First-principles data

compound & symmetry & functional & result \\
\hline
PrPtF7 & P21/c & r2SCAN shifted to the HSE06 gap & refractive index at 589 nm (along b) 1.62; refractive index at 589 nm (nearly perpendicular to the ab plane) 1.62; refractive index at 589 nm (at 3° from a) 1.63 \\
Cd3SSe2 & I-4m2 & PBEsol & lowest optical phonon at the zone centre (negative if imaginary) 39.57 cm⁻¹; mean lattice thermal conductivity at 300 K 7.741 W/(m K); lattice thermal conductivity across the c axis at 300 K 8.220 W/(m K); mean lattice thermal conductivity at 300 K with a single isotope of each element 7.971 W/(m K) \\
Nb4Cr3Ru & Pmmm & r2SCAN & states at the Fermi level 0.56 per eV per atom \\
anti-CdI2-type tantalum hemicarbide & - & r2SCAN & mean on site force constant (Ta) 305 N/m; mean on site force constant (C) 295 N/m \\
MgHf5Rh6 & Immm & r2SCAN & field gradient Vzz (Mg) -0.36 ×10²¹ V/m²; field gradient's asymmetry (Mg) 0.47; quadrupole coupling size (Mg) 1.76 MHz; highest NQR line (Mg) 0.506 MHz \\
PdSn11S24 & R-3 & HSE06+D3 & energy of formation -0.49 eV per atom \\
Ca2Zn3Al & Cm & r2SCAN & reflectance (450 nm) 60 %; reflectance (550 nm) 69 %; reflectance (633 nm) 67 %; reflectance (650 nm) 66 % \\
NiTi3S6 & P-31c & r2SCAN & magnetisation 0.019 T; spin polarisation at Fermi level -56 % \\